InAlAsSb (R3m)
functional: PET-OMat-S (machine-learned potential)
conventional cell volume (hexagonal axes): 287.1 Å³
number of atoms in the cell: 12